Simulation summary

crystal; space group; case; functional; remark; result
MnVNbZr; P4/mmm; 1 + 1 superlattice; r2SCAN meta-GGA; -; volume 16.1 Å³/atom
InHg2CuS4; Pmn21; antisite Cu on the In sublattice, in the growth that favours it most; r²SCAN with HSE06 band edges; further charges may be stable; "formation energy with Fermi level at valence band top (charge -1) 1.09 eV; formation energy with Fermi level at valence band top (charge -2) 2.03 eV"